Calculated properties

- orthorhombic gallium iron oxide: r²SCAN+U electrons per atom (filled shells, Fe 3d) 5.6, band centre from the valence band top (filled shells, Fe 3d) -5.50 eV, electrons per atom (filled shells, Ga 4s) 0.5, band centre from the valence band top (filled shells, Ga 4s) -6.15 eV, electrons per atom (filled shells, Ga 4p) 0.7, band centre from the valence band top (filled shells, Ga 4p) -4.09 eV
- monoclinic C5H12ClGaO [P2_1/c, No. 14]: r²SCAN+rVV10 hole mass (at 14° from c) 0.81 m_e, hole mass (at 14° from the normal to the bc plane) 4.2 m_e
- monoclinic Sr3Ge2As4 [P2_1/c, No. 14]: r²SCAN+rVV10 electrons per atom (filled shells, Ge 4s) 1.3, band centre from the valence band top (filled shells, Ge 4s) -9.05 eV, electrons per atom (filled shells, Ge 4p) 2.5, electrons per atom (filled shells, As 4s) 1.7, band centre from the valence band top (filled shells, As 4s) -10.00 eV, electrons per atom (filled shells, As 4p) 4.3
- tetragonal ThAu2Si2 [I4/mmm, No. 139]: r2SCAN meta-GGA magnetic moment 0.0 μB per atom
- tetragonal VNi4Al3 [P4/mmm, No. 123]: r²SCAN + SOC magnetic anisotropy constant 0.057 MJ/m³, magnetic anisotropy energy 0.034 meV per magnetic atom
- Sr2ScTaO6 [Fm-3m]: r2SCAN meta-GGA mean Bader charge (Sr) 1.64 e, mean Bader charge (Sc) 2.10 e, mean Bader charge (Ta) 3.00 e, mean Bader charge (O) -1.40 e
- monoclinic Ag2CdGeSe4 [Pc, No. 7]: r2SCAN meta-GGA bulk modulus 50 GPa, shear modulus 14 GPa, Young's modulus 37.6 GPa
- monoclinic Tl3CuTe2Se6 [C2/m, No. 12]: r²SCAN+rVV10 sunlight absorbed by an opaque piece 40 %, daylight through a 10 nm film 16 %, width of hyperbolic range 0.00 eV, mean interband ε2 from 800 to 2500 nm 34
- orthorhombic CoPdRhS4 [Imma, No. 74]: r2SCAN meta-GGA states at the Fermi level per eV per atom of its element (Co 3d) 0.52, states at the Fermi level per eV per atom of its element (Pd 4d) 0.76, states at the Fermi level per eV per atom of its element (Rh 4d) 0.45, states at the Fermi level per eV per atom of its element (S 3p) 0.39
- triclinic C13H13N5S [P-1, No. 2]: r²SCAN + SOC valence spin splitting 0.00 meV, valence spin splitting coefficient α 0.00 eV Å, conduction spin splitting 0.00 meV, conduction spin splitting coefficient α 0.00 eV Å
- rhombohedral Ba8RhPt3 [R-3m, No. 166]: r²SCAN+rVV10 states at the Fermi level 0.46 per eV per atom
- orthorhombic Sc2Co3Ge4 [Cmce, No. 64]: r2SCAN meta-GGA electrons per atom (filled shells, Sc 3d) 2.0, band centre from the Fermi level (filled shells, Sc 3d) -2.27 eV, electrons per atom (filled shells, Co 3d) 8.0, band centre from the Fermi level (filled shells, Co 3d) -1.83 eV, electrons per atom (filled shells, Ge 4s) 1.4, band centre from the Fermi level (filled shells, Ge 4s) -9.14 eV
- monoclinic Sr2FeAl3O8 [P2_1, No. 4]: r²SCAN+U distance to the next valence band of its spin 0.03 eV
- orthorhombic ordered K0.5Na0.5CuTe0.5S0.5 [Pmmn, No. 59]: r²SCANh volume 30 Å³ per atom
- tetragonal ZrSnTe [I4/mmm, No. 139]: r2SCAN meta-GGA field gradient Vzz (Te) -3.05 ×10²¹ V/m², field gradient's asymmetry (Te) 0.00
- orthorhombic Hf5B6 [Cmmm, No. 65]: r2SCAN meta-GGA absorption of a small sphere in water (400 to 700 nm) 15 μm²/μm³, absorption of a small sphere in water (700 to 1350 nm) 7.8 μm²/μm³
- ScZn [Pnma]: r2SCAN meta-GGA states at the Fermi level per eV per atom of its element (Sc 3d) 1.29, states at the Fermi level per eV per atom of its element (Zn 3d) 0.024
- RhCo3 [P-6m2]: r2SCAN meta-GGA density of states within about 0.2 eV of the Fermi level 0.780 states/eV per atom, mean Fermi velocity 3.844 10⁵ m/s, spin polarisation near the Fermi level -60.04 %, largest spin moment on one atom 2.000 μB
- hexagonal RbAu5 (11-21) surface [P6/mmm, No. 191], top layer a half layer of Au, then RbAu4: r2SCAN meta-GGA outer atoms move out from slab middle (Au) -0.49 Å
- triclinic C17H13NO [P-1, No. 2]: r²SCAN+rVV10 energy above hull 187 meV/atom, cohesive energy 5.32 eV/atom, density 1.40 g/cm³
- cubic ordered AlSb0.75As0.25 [P-43m, No. 215], holes in the valence band: HSE06 + SOC highest power factor over relaxation time (300 K) 5.6 ×10¹⁰ W/(m K² s), highest power factor over relaxation time (600 K) 18 ×10¹⁰ W/(m K² s), highest power factor over relaxation time (900 K) 40 ×10¹⁰ W/(m K² s)
- Na3DyTm2S6 [C2/m]: r2SCAN meta-GGA nearest neighbours (Tm–S) 2.71 Å, nearest neighbours (Dy–S) 2.74 Å, nearest neighbours (Na–S) 2.88 Å
- monoclinic Hg3TeS2 [C2, No. 5]: HSE06 hybrid DFT theoretical band gap 1.4 eV
- orthorhombic LaRhPtAl5 [Imm2, No. 44]: r2SCAN meta-GGA colour CIELAB (L*) 79, colour CIELAB (a*) -1, colour CIELAB (b*) 2, colour CIELAB (C*) 2